rutile-type nickel fluoride, oxygen at the fluorine position (OF), 1/16 substitution
functional: r2SCAN
remark: doubtful: the run may have ended in a false, metastable or unconverged electronic or spin state
mean distance from the doped site to its 3 nearest neighbours: 1.870 Å